Within r2SCAN + SOC, GaK₃Se₃ in P2₁/c is found to have a VB spin splitting of 0.00 meV, a valence-band spin-splitting coefficient α of 0.00 eV Å, a conduction-band spin splitting of 0.00 meV and a conduction-band spin-splitting coefficient α of 0.00 eV Å.